Calculated properties

| compound | symmetry | method | result |
|---|---|---|---|
| Ir<sub>5</sub>Ge<sub>7</sub> (iridium germanide) | No. 107 | r²SCAN | elastic constant C<sub>11</sub> 294 GPa; elastic constant C<sub>12</sub> 161 GPa; elastic constant C<sub>13</sub> 124 GPa; elastic constant C<sub>33</sub> 288 GPa; elastic constant C<sub>44</sub> 44.1 GPa; elastic constant C<sub>66</sub> 114 GPa |
| ScGaO<sub>3</sub> (scandium gallium oxide) | No. 148 | r²SCAN | elastic constant C<sub>11</sub> 357 GPa; elastic constant C<sub>12</sub> 178 GPa; elastic constant C<sub>13</sub> 129 GPa; elastic constant C<sub>33</sub> 310 GPa; elastic constant C<sub>44</sub> 89.2 GPa; elastic constant C<sub>14</sub> 11.9 GPa |
| intermetallic Mn<sub>2</sub>RhPd | No. 65 | r²SCAN | elastic constant C<sub>11</sub> 243 GPa; elastic constant C<sub>12</sub> 145 GPa; elastic constant C<sub>13</sub> 62.7 GPa; elastic constant C<sub>22</sub> 216 GPa; elastic constant C<sub>23</sub> 144 GPa; elastic constant C<sub>33</sub> 247 GPa |
| intermetallic ScZrTiIn | No. 129 | r²SCAN | elastic constant C<sub>11</sub> 120 GPa; elastic constant C<sub>12</sub> 74.7 GPa; elastic constant C<sub>13</sub> 60.4 GPa; elastic constant C<sub>33</sub> 120 GPa; elastic constant C<sub>44</sub> 47.9 GPa; elastic constant C<sub>66</sub> 80.9 GPa |
| Y<sub>2</sub>Pd<sub>4</sub>InGe<sub>3</sub> (yttrium palladium indium germanide) | No. 115 | r²SCAN | elastic constant C<sub>11</sub> 158 GPa; elastic constant C<sub>12</sub> 78.4 GPa; elastic constant C<sub>13</sub> 111 GPa; elastic constant C<sub>33</sub> 165 GPa; elastic constant C<sub>44</sub> 38.5 GPa; elastic constant C<sub>66</sub> 36.5 GPa |
| hexagonal HfPRu | - | r²SCAN | elastic constant C<sub>11</sub> 377 GPa; elastic constant C<sub>12</sub> 157 GPa; elastic constant C<sub>13</sub> 178 GPa; elastic constant C<sub>33</sub> 340 GPa; elastic constant C<sub>44</sub> 100 GPa |
| La8Au2Si | C2/m | r²SCAN | elastic constant C<sub>44</sub> 20.8 GPa; elastic constant C<sub>55</sub> 11.1 GPa; elastic constant C<sub>66</sub> 17.9 GPa; elastic constant C<sub>15</sub> -1.3 GPa; elastic constant C<sub>25</sub> -3.9 GPa; elastic constant C<sub>35</sub> -0.4 GPa |
| intermetallic Fe<sub>7</sub>Co<sub>2</sub> | No. 164 | r²SCAN | elastic constant C<sub>11</sub> 342 GPa; elastic constant C<sub>12</sub> 133 GPa; elastic constant C<sub>13</sub> 109 GPa; elastic constant C<sub>33</sub> 370 GPa; elastic constant C<sub>44</sub> 90.4 GPa; elastic constant C<sub>14</sub> -27.5 GPa |
| ZrNi<sub>5</sub>P (zirconium nickel phosphide) | No. 123 | r²SCAN | elastic constant C<sub>11</sub> 266 GPa; elastic constant C<sub>12</sub> 171 GPa; elastic constant C<sub>13</sub> 142 GPa; elastic constant C<sub>33</sub> 274 GPa; elastic constant C<sub>44</sub> 58.2 GPa; elastic constant C<sub>66</sub> 86.7 GPa |
| Ag<sub>5</sub>F<sub>2</sub>Se<sub>2</sub> | No. 12 | r²SCAN | elastic constant C<sub>11</sub> 60.7 GPa; elastic constant C<sub>12</sub> 24.5 GPa; elastic constant C<sub>13</sub> 48.9 GPa; elastic constant C<sub>22</sub> 100 GPa; elastic constant C<sub>23</sub> 44.0 GPa; elastic constant C<sub>33</sub> 102 GPa |
| Bi<sub>2</sub>ZnS<sub>4</sub> (bismuth zinc sulfide) | No. 12 | r²SCAN | elastic constant C<sub>11</sub> 54.5 GPa; elastic constant C<sub>12</sub> 11.2 GPa; elastic constant C<sub>13</sub> 26.5 GPa; elastic constant C<sub>22</sub> 71.5 GPa; elastic constant C<sub>23</sub> 21.8 GPa; elastic constant C<sub>33</sub> 39.7 GPa |
| intermetallic Mg<sub>2</sub>Ag<sub>2</sub>Al | No. 15 | r²SCAN | elastic constant C<sub>44</sub> 31.4 GPa; elastic constant C<sub>55</sub> 46.0 GPa; elastic constant C<sub>66</sub> 39.0 GPa; elastic constant C<sub>15</sub> -3.4 GPa; elastic constant C<sub>25</sub> -5.6 GPa; elastic constant C<sub>35</sub> -11.0 GPa |
| intermetallic BaSr<sub>2</sub>Pd | No. 63 | r2SCAN+rVV10 | elastic constant C<sub>11</sub> 40.0 GPa; elastic constant C<sub>12</sub> 12.2 GPa; elastic constant C<sub>13</sub> 14.9 GPa; elastic constant C<sub>22</sub> 27.1 GPa; elastic constant C<sub>23</sub> 8.3 GPa; elastic constant C<sub>33</sub> 24.9 GPa |
| intermetallic La<sub>5</sub>Mg<sub>4</sub>Zn<sub>4</sub> | No. 87 | r²SCAN | elastic constant C<sub>16</sub> 4.2 GPa |
| ZnFeGaO<sub>4</sub> (zinc iron gallium oxide) | No. 74 | r2SCAN+U | elastic constant C<sub>11</sub> 317 GPa; elastic constant C<sub>12</sub> 101 GPa; elastic constant C<sub>13</sub> 155 GPa; elastic constant C<sub>22</sub> 313 GPa; elastic constant C<sub>23</sub> 154 GPa; elastic constant C<sub>33</sub> 263 GPa |
| intermetallic Sc<sub>2</sub>Ru<sub>4</sub>Ga<sub>3</sub> | No. 12 | r²SCAN | elastic constant C<sub>44</sub> 46.4 GPa; elastic constant C<sub>55</sub> 66.5 GPa; elastic constant C<sub>66</sub> 91.1 GPa; elastic constant C<sub>15</sub> 25.1 GPa; elastic constant C<sub>25</sub> -0.3 GPa; elastic constant C<sub>35</sub> -18.2 GPa |
| As<sub>3</sub>BiSe<sub>6</sub> | No. 11 | r2SCAN+rVV10 | elastic constant C<sub>44</sub> 5.4 GPa; elastic constant C<sub>55</sub> 11.3 GPa; elastic constant C<sub>66</sub> 29.0 GPa; elastic constant C<sub>15</sub> 8.3 GPa; elastic constant C<sub>25</sub> 5.2 GPa; elastic constant C<sub>35</sub> -4.9 GPa |
| intermetallic CaScAu<sub>2</sub>Ga<sub>2</sub> | No. 164 | r²SCAN | elastic constant C<sub>11</sub> 193 GPa; elastic constant C<sub>12</sub> 76.2 GPa; elastic constant C<sub>13</sub> 33.1 GPa; elastic constant C<sub>33</sub> 94.1 GPa; elastic constant C<sub>44</sub> 31.3 GPa; elastic constant C<sub>14</sub> 5.0 GPa |
| intermetallic ScMgPt<sub>2</sub>Ga<sub>4</sub> | No. 38 | r²SCAN | elastic constant C<sub>11</sub> 131 GPa; elastic constant C<sub>12</sub> 109 GPa; elastic constant C<sub>13</sub> 89.1 GPa; elastic constant C<sub>22</sub> 196 GPa; elastic constant C<sub>23</sub> 78.9 GPa; elastic constant C<sub>33</sub> 198 GPa |
| chalcopyrite lithium indium telluride | - | r2SCAN+rVV10 | elastic constant C<sub>11</sub> 36.0 GPa; elastic constant C<sub>12</sub> 21.1 GPa; elastic constant C<sub>13</sub> 24.3 GPa; elastic constant C<sub>33</sub> 40.3 GPa; elastic constant C<sub>44</sub> 17.1 GPa; elastic constant C<sub>66</sub> 14.4 GPa |
| Ca<sub>6</sub>Ag<sub>5</sub>Sb (calcium silver antimonide) | No. 71 | r²SCAN | elastic constant C<sub>44</sub> 21.2 GPa; elastic constant C<sub>55</sub> 19.4 GPa; elastic constant C<sub>66</sub> 25.4 GPa |
| AgNb<sub>2</sub>S<sub>2</sub>Se<sub>4</sub> | No. 12 | r2SCAN+rVV10 | elastic constant C<sub>44</sub> 16.0 GPa; elastic constant C<sub>55</sub> 13.1 GPa; elastic constant C<sub>66</sub> 7.8 GPa; elastic constant C<sub>15</sub> 1.4 GPa; elastic constant C<sub>25</sub> 2.9 GPa; elastic constant C<sub>35</sub> 16.3 GPa |
| intermetallic CaPd<sub>6</sub>Sn<sub>4</sub> | No. 187 | r²SCAN | elastic constant C<sub>11</sub> 148 GPa; elastic constant C<sub>12</sub> 115 GPa; elastic constant C<sub>13</sub> 99.5 GPa; elastic constant C<sub>33</sub> 140 GPa; elastic constant C<sub>44</sub> 29.0 GPa |
| intermetallic ZrAuZn<sub>4</sub> | No. 191 | r²SCAN | elastic constant C<sub>11</sub> 206 GPa; elastic constant C<sub>12</sub> 74.2 GPa; elastic constant C<sub>13</sub> 77.1 GPa; elastic constant C<sub>33</sub> 186 GPa; elastic constant C<sub>44</sub> 29.9 GPa |